Q: What does r²SCAN give for barite (BaSO₄) (at 300 K)?
A: The CV is 1.93 MJ/(m³ K).

Task: estimate the HSE result for SnNi₈Pb₇I₈O₄₈ (C2) (remark: the magnetic order is undecided).
Answer: magnetic moment 0.00 μB per atom